Calculated properties

At the r²SCAN+rVV10 level, orthorhombic UIrGe in Pnma shows a volume of the unit cell (12 atoms) of 225.5 Å³. According to DFT-PBEsol, rhombohedral Rb3RhF6 in R-3 has a cell volume (hexagonal axes, Z = 3) of 556.8 Å³. According to DFT-r2SCAN, hexagonal BaSrPd4Si2 in P-6m2 has a unit cell volume of 175.0 Å³, a number of formula units Z of 1 and a volume per atom of 21.87 Å³. At the MACE-MPA-0 (machine-learned potential) level, Co2Ga2Ge in P-3m1 shows a unit cell volume of 68.66 Å³ and a number of formula units Z of 1. At the PET-OMat-S (machine-learned potential) level, orthorhombic Cd2Mg2STe2Se in Amm2 shows a conventional cell volume of 490.5 Å³, a number of formula units Z of 2 and a volume per atom of 30.66 Å³. At the DFT-r2SCAN level, monoclinic Cs3NpO4(OH)2·3H2O in C2/c shows a cell volume V of 1162 Å³ and a number of atoms in the cell of 84. According to r²SCAN+rVV10, monoclinic lithium zirconate has a conventional cell volume of 240.0 Å³ and a number of formula units Z of 4. According to DFT-r2SCAN, cubic K2SnH6 in Fm-3m has a cell volume (36 atoms) of 553.7 Å³. At the PET-OMAD-S (machine-learned potential) level, TaVS5 in I4mm shows a conventional cell volume (14 atoms) of 430.7 Å³. At the DFT-r2SCAN level, orthorhombic PbIn4Te7 in Pmn21 shows a volume of the unit cell of 946.6 Å³, a number of formula units Z of 2 and a volume per atom of 39.44 Å³. At the DFT-PBEsol level, tetragonal VRhGa in I4mm shows a cell volume V (Z = 2) of 80.25 Å³. According to DFT-r2SCAN, tetragonal Pa2MnCo5B2 in P4/mbm has a unit-cell volume of 255.4 Å³ and a number of atoms in the cell of 20. At the DFT-r2SCAN level, orthorhombic ScAu2 in Imma shows a cell volume V of 235.9 Å³, a number of atoms in the cell of 12 and a volume per atom of 19.66 Å³. According to DFT-PBE, trigonal ordered CdS0.5Se0.5 in P3m1 has a unit cell volume (4 atoms) of 110.8 Å³ and a volume per atom of 27.69 Å³. According to PBE+U, monoclinic Sr3CoRhO6 in C2/c has a volume of the conventional unit cell (44 atoms) of 605.9 Å³. At the DFT (LDA) level, monoclinic GaAl3N3As in Cm shows a unit cell volume (Z = 2) of 207.9 Å³. According to DFT-r2SCAN, orthorhombic MnCr3Ga2 in Amm2 has a unit-cell volume (Z = 2) of 143.9 Å³. According to DFT-r2SCAN, tetragonal CsRb3Mg4Bi4 in I4mm has a conventional cell volume of 882.6 Å³ and a number of formula units Z of 2. At the revPBE level, Cd4Se3S in P-43m shows a unit cell volume of 235.7 Å³ and a number of formula units Z of 1. According to PBEsol+D3, orthorhombic CaO2 (calcium peroxide) in Cmcm has a unit-cell volume (12 atoms) of 162.3 Å³. According to DFT-PBEsol, orthorhombic CuAlSnO4 in Imma has a conventional cell volume of 310.8 Å³ and a number of atoms in the cell of 28. According to AM05, cubic Ni3Al (trinickel aluminide) in Fm-3m has a volume of the conventional unit cell of 175.4 Å³ and a number of formula units Z of 4. According to vdW-DF2, monoclinic ordered Mg0.5Hg0.25Zn0.25Te0.25S0.75 in Cm has a volume of the unit cell of 432.1 Å³, a number of atoms in the cell of 16 and a volume per atom of 27.01 Å³. At the DFT-r2SCAN level, rhombohedral ordered Sc0.625Al0.375N in R-3m shows a volume of the unit cell (hexagonal axes, 48 atoms) of 489.9 Å³. According to DFT-r2SCAN, tetragonal Ti5ON4 in I4/mmm has a cell volume of 190.4 Å³ and a number of atoms in the cell of 20. At the DFT-PBEsol level, monoclinic TiTaWSi6 in P2 shows a unit-cell volume of 124.2 Å³ and a number of formula units Z of 1. According to MACE-MPA-0 (machine-learned potential), VMo3Cu4Al4 in I4mm has a unit cell volume of 336.8 Å³ and a number of atoms in the cell of 24. According to DFT-PBEsol, cubic ordered Mg0.5Zn0.5Sc2O4 in F-43m has a volume of the unit cell of 663.3 Å³ and a number of atoms in the cell of 56. At the MACE-MPA-0+D3(BJ) (machine-learned potential) level, orthorhombic GaBN2 in Pmm2 shows a conventional cell volume (Z = 4) of 193.5 Å³ and a volume per atom of 12.10 Å³. At the PET-MAD-S 1.6 (machine-learned potential) level, trigonal Nb3Al2Mo4 in P-3m1 shows a volume of the conventional unit cell (9 atoms) of 147.1 Å³ and a volume per atom of 16.35 Å³. At the DFT-r2SCAN level, monoclinic In3S2 in C2/m shows a cell volume of 570.8 Å³, a number of atoms in the cell of 20 and a volume per atom of 28.54 Å³. According to r²SCAN+U, triclinic Ni2MnO4 in P-1 has a unit-cell volume (Z = 1) of 71.75 Å³.